When rhombohedral Al2O3(01-12) with a trigonal GeO2(01-11) overlayer, coincidence cell 2 is calculated with r2SCAN+rVV10, the minimum interfacial distance is 1.75 Å.
When Y4Zr3O12 in P1 is calculated with r²SCAN, the shear modulus is 79 GPa and the Young's modulus E is 207 GPa.
We ran r2SCAN+rVV10 on In4SnS4 in Pa-3 and found that its energy above the hull (EAH) is 0.0 meV per atom, its cohesion energy is 3.58 eV atom⁻¹, its volumetric mass density is 4.90 g cm⁻³ and its formation enthalpy with spin-orbit coupling is -0.651 eV atom⁻¹. In experiments on In4SnS4 (cubic), the density is 4.981 g/cm³ (calculated from X-ray cell).
When CsPuMo2O8 in P-3m1 is calculated with r2SCAN+U, the m(Pu) is 4.37 Bohr magnetons.